formula; space group; functional; hyperbolic spectral bandwidth Δ(ħω) [eV]; interband ε2 averaged over 800–2500 nm
TaIr4Al5; P4/mmm; r2SCAN; 0.00; 31
Pt2AlSi; P21/m; r2SCAN; 0.80; 20
Ti8FeZn3; P4/mmm; r2SCAN; 0.00; 29
La4GeTe2Se; P2/m; r2SCAN+rVV10; 0.00; 6.3
BaSrPtGa; #160; r2SCAN+rVV10; 0.00; 26
Pt₃AuBe₂; #123; r2SCAN; 0.00; 29
Mg4Pd2In5; P2/m; r2SCAN; 0.00; 68
BaPtBiSb; #63; r2SCAN+rVV10; 0.00; 28
Rh₂Al; #62; r2SCAN; 0.00; 55
Ag₈InGa₂; #12; r2SCAN; 0.00; 40
Ni₉Ge₂Sb; #123; r2SCAN; 0.00; 50
YNiGa2; Cmmm; r2SCAN; 0.00; 25